At the r²SCAN+rVV10 level, RaGdAuSe3 (radium gadolinium gold selenide) (Cmcm, no. 63) shows a Bader volume averaged over Ra sites of 30.1 Å^3, a Bader volume averaged over Gd sites of 17.2 Å^3, a Bader volume averaged over Au sites of 23.7 Å^3 and a Bader volume averaged over Se sites of 31.5 Å^3. According to r2SCAN meta-GGA, the Sr-Ni-Zn compound SrNi9Zn4 (I4/mcm, no. 140) has a Bader volume averaged over Sr sites of 17.4 Å^3, a Bader volume averaged over Ni sites of 12.9 Å^3 and a Bader volume averaged over Zn sites of 12.7 Å^3.